Calculated properties

Ga3SeS2 [C2/m], sheet, 1 layer | PBE+D3(BJ) | cleavage energy 0.3 J/m2
Ag3Rh [P-6m2] | DFT-PBE (remark: doubtful) | spin polarisation near the Fermi level -30.46 % | largest spin moment on one atom 0.388 μB